DFT results

1. CuAu-ordered GaAlAs2 in P-4m2: PET-OMAD-S (machine-learned potential) volume of the conventional unit cell 91.34 Å³, number of formula units Z 1, volume per atom 22.84 Å³
2. tantalum molybdenum hydride (Ta2MoH2) in #119: DFT-r2SCAN unit-cell volume 114.2 Å³, number of formula units Z 2
3. titanium tantalum hafnium silicide (Ti2TaHfSi4) in #47: vdW-DF unit cell volume 132.2 Å³, number of formula units Z 1
4. lanthanum zinc manganese oxide (La2ZnMnO6) in #148: r2SCAN+U unit cell volume (hexagonal axes, 30 atoms) 354.3 Å³
5. AgPt3Au2 in C2: DFT-PBEsol unit cell volume 190.5 Å³, number of formula units Z 2, volume per atom 15.87 Å³
6. Sr-Ag-Zn compound SrAgZn in #129: DFT-PBEsol unit-cell volume (Z = 2) 149.1 Å³
7. Nb2MoNi in P4/mmm: OFR2 unit cell volume (Z = 1) 61.23 Å³
8. antifluorite Mg2Sn in Fm-3m: DFT-r2SCAN volume of the unit cell 307.6 Å³, number of atoms in the cell 12
9. InAl3Sb4 in R3m: DFT-PBE volume of the conventional unit cell (hexagonal axes) 761.1 Å³, number of formula units Z 3, volume per atom 31.71 Å³
10. Sc3SeTe2 in #71: rMS-RPBEl volume of the conventional unit cell 290.4 Å³, number of formula units Z 2
11. Pb7S2Se5 in #166: MACE-MPA-0 (machine-learned potential) volume of the conventional unit cell (hexagonal axes) 1233 Å³, number of atoms in the cell 42
12. chalcopyrite MgSiP2: HSEsol volume of the unit cell 328.0 Å³, number of atoms in the cell 16
13. cobalt carbide (Co16C) in #229: DFT-r2SCAN cell volume 357.3 Å³, number of atoms in the cell 34
14. rubidium copper fluoride (Rb7CuF9) in #123: DFT-r2SCAN cell volume V (17 atoms) 343.1 Å³, volume per atom 20.18 Å³
15. Rb-Mn-Bi compound RbMn2Bi2 in #139: DFT-r2SCAN unit-cell volume 305.3 Å³, number of formula units Z 2, volume per atom 30.53 Å³
16. silver scandium selenide (AgScSe2) in #122: r2SCAN+SOC unit cell volume 442.2 Å³, number of formula units Z 4, volume per atom 27.63 Å³
17. Zr-Al compound ZrAl6 in #12: DFT-PBEsol cell volume V (14 atoms) 242.4 Å³
18. nickel tin oxide (Ni2SnO4) in #227: r2SCAN+rVV10 (remark: not the ground state) unit cell volume (56 atoms) 615.0 Å³
19. potassium bromide (K5Br7) in #12: r2SCAN+rVV10 unit cell volume 854.6 Å³, number of atoms in the cell 24
20. gallium aluminum antimonide (Ga2AlSb3) in #36: DFT-HSE06 cell volume (Z = 4) 697.3 Å³, volume per atom 29.06 Å³
21. actinium sulfide (Ac3S4) in #62: r2SCAN+rVV10 conventional cell volume (Z = 4) 789.6 Å³
22. Cu2Hg2SiSe5 in #5: r2SCAN+rVV10 unit-cell volume (Z = 2) 469.4 Å³
23. orthorhombic FeSe2: PET-OMat-S+D3(BJ) (machine-learned potential) cell volume V 96.28 Å³, number of atoms in the cell 6
24. ordered Al0.5In0.5GaO3 in #8: MACE-MPA-0 (machine-learned potential) unit cell volume 233.6 Å³, number of atoms in the cell 20